With PBEsol, we obtain for osmium disulfide in No. 58 a volume of the conventional unit cell (Z = 2) of 91.32 Å³.
Calculations on dimanganese nitride in No. 194 with PBEsol yield a volume of the conventional unit cell (Z = 2) of 50.84 Å³.
With r2SCAN+rVV10, we obtain for Cu2HgSnTe2Se2 in No. 5 a volume of the conventional unit cell of 431.0 Å³, a number of atoms in the cell of 16 and a volume per atom of 26.94 Å³.
With r2SCAN+D3(BJ), we obtain for SrZrSi2O7 in No. 63 a volume of the conventional unit cell of 568.6 Å³, a number of atoms in the cell of 44 and a volume per atom of 12.92 Å³.
Calculations on stillwellite-type strontium borophosphate with r2SCAN yield a volume of the conventional unit cell (24 atoms) of 278.4 Å³.
Calculations on Y3Rh2PtIn3 in P-62m with PET-OMat-S (machine-learned potential) yield a volume of the conventional unit cell of 195.7 Å³ and a number of atoms in the cell of 9.
With PBEsol, we obtain for Zn2SeS in No. 115 a volume of the conventional unit cell (4 atoms) of 83.13 Å³.
Calculations on La4Os4AlGa in No. 5 with PET-OMat-S (machine-learned potential) yield a volume of the conventional unit cell (20 atoms) of 457.4 Å³ and a volume per atom of 22.87 Å³.
Calculations on rocksalt niobium carbide in No. 225 with MACE-MPA-0 (machine-learned potential) yield a volume of the conventional unit cell (8 atoms) of 91.27 Å³.
Calculations on L12 FePd3 in No. 221 with MACE-MPA-0 (machine-learned potential) yield a volume of the conventional unit cell (Z = 1) of 59.23 Å³.
With SCAN, we obtain for Sr2ZnN2 in No. 69 a volume of the conventional unit cell of 379.2 Å³ and a number of formula units Z of 4.
Calculations on RbAlH2 in Cmcm with HSE06 yield a volume of the conventional unit cell (16 atoms) of 344.6 Å³.
Calculations on Si2SeS3 in P-3m1 with r2SCAN+D4 yield a volume of the conventional unit cell (12 atoms) of 230.3 Å³.
Calculations on hexaiodobenzene in No. 14 with HSE06+D3 yield a volume of the conventional unit cell (24 atoms) of 647.6 Å³ and a volume per atom of 26.98 Å³.
With r2SCAN, we obtain for MnRh4Ge2 in R-3m a volume of the conventional unit cell (hexagonal axes, 21 atoms) of 305.1 Å³.
Calculations on HfZr5AuSn in No. 25 with PET-OMat-S (machine-learned potential) yield a volume of the conventional unit cell of 172.1 Å³, a number of atoms in the cell of 8 and a volume per atom of 21.51 Å³.